* CsSmZnTe3 [Cmcm]: r²SCAN mass density 5.35 g cm⁻³, formation energy with respect to competing phases -15 meV per atom; vs experiment: density = 5.575 g/cm³ (orthorhombic, 153 K, calculated from X-ray cell)
* Cs4AuBi3 [C2], spin polarisation off: r2SCAN+rVV10 mass density 6.14 g cm⁻³, cohesive energy 2.33 eV per atom